Within r²SCAN, Sr2PdCu4Ga3 [P-4m2, tetragonal] is found to have a spectral width of the hyperbolic regime of 0.00 eV and an interband ε2 averaged over 800–2500 nm of 38. Bi2Te2Se(0001)/Si(111), fit 3 was studied in r2SCAN+rVV10 with HSE06 band edges, where its valence band discontinuity ΔEv (positive if higher in Bi2Te2Se) equals -0.356 eV and its conduction band discontinuity ΔEc (positive if higher in Bi2Te2Se) equals -1.18 eV.